DFT results

Within SevenNet-0 (machine-learned potential), Cs4 Ge1 I12 Pb2 Sn1 (Pm, #6) is found to have a cell volume V of 949.5 Å³ and a number of formula units Z of 1.
Ge1 Li4 O6 Si1 (Cm, #8) was studied in PBEsol, where its cell volume V equals 245.4 Å³, its number of atoms in the cell equals 24 and its volume per atom equals 10.22 Å³.
BaTi2As2O (P4/mmm) was studied in r2SCAN, where its unit cell volume (6 atoms) equals 120.9 Å³.
Within r2SCAN, Ti2Au3C (P63/mmc) is found to have a conventional cell volume of 183.0 Å³ and a number of formula units Z of 2.
Within r2SCAN, Na2Os2O7 (Imma) is found to have a unit cell volume of 537.2 Å³ and a number of formula units Z of 4.
Within GFN1-xTB (tight binding), C5 Ge1 Si4 (R3m, #160) is found to have a conventional cell volume (hexagonal axes) of 344.4 Å³, a number of formula units Z of 3 and a volume per atom of 11.48 Å³.
Within r2SCAN, β-C2S is found to have a conventional cell volume (28 atoms) of 343.3 Å³ and a volume per atom of 12.26 Å³.
C₂H₆N₂O (P2₁2₁2₁, #19) was studied in r2SCAN+rVV10, where its volume of the unit cell (44 atoms) equals 353.3 Å³ and its volume per atom equals 8.030 Å³.
CsB2AsO6 (Ima2) was studied in r2SCAN+rVV10, where its cell volume V equals 474.0 Å³ and its number of atoms in the cell equals 40.
manganese(II) telluride (MnTe) (P6₃/mmc, #194) was studied in PBEsol, where its conventional cell volume equals 85.92 Å³ and its number of formula units Z equals 2.
Within r2SCAN, Ag4 Au3 Sn2 (C2/m, #12) is found to have a volume of the unit cell of 343.8 Å³ and a number of atoms in the cell of 18.
Within rev-vdW-DF2, KSnS2 (P63/mmc) is found to have a cell volume of 202.8 Å³ and a number of atoms in the cell of 8.
Within r2SCAN+rVV10, bismuth disulfide (BiS₂) (C2/m, #12) is found to have a unit-cell volume (24 atoms) of 576.2 Å³ and a volume per atom of 24.01 Å³.
Within r2SCAN+U, O4 Ti1 V1 (P2₁, #4) is found to have a volume of the conventional unit cell (12 atoms) of 120.7 Å³.
Within r2SCAN, As3 Be2 Ge2 P1 (C2, #5) is found to have a volume of the conventional unit cell of 307.2 Å³ and a number of atoms in the cell of 16.
Within r2SCAN, Ge1 Ir1 Mg1 Rh1 (F4̄3m, #216) is found to have a volume of the conventional unit cell of 223.5 Å³ and a number of formula units Z of 4.
Ni4 Si1 Zn2 (P4/mmm, #123) was studied in r2SCAN, where its unit-cell volume (7 atoms) equals 82.95 Å³.
Pd15 Sn4 V1 (P4/mmm, #123) was studied in r2SCAN, where its volume of the conventional unit cell equals 314.6 Å³, its number of atoms in the cell equals 20 and its volume per atom equals 15.73 Å³.
K4 Se1 Te3 (Pm, #6) was studied in PBEsol, where its cell volume V equals 259.9 Å³ and its number of formula units Z equals 1.
Within PBEsol, C3 Ge1 (Imm2, #44) is found to have a volume of the conventional unit cell of 138.1 Å³ and a number of atoms in the cell of 16.
Al6IrO12 (R-3) was studied in r2SCAN, where its volume of the conventional unit cell (hexagonal axes, Z = 3) equals 514.1 Å³.
Within PBEsol, Cl4 Cs1 O1 Ta1 (C2, #5) is found to have a volume of the unit cell of 376.5 Å³ and a number of atoms in the cell of 14.
angelellite (Fe₄O₃(AsO₄)₂) was studied in r2SCAN+U, where its cell volume equals 192.4 Å³, its number of atoms in the cell equals 17 and its volume per atom equals 11.32 Å³.
Co2 Si1 Ti1 (Fm3̄m, #225) was studied in HSE06, where its unit cell volume (16 atoms) equals 188.2 Å³.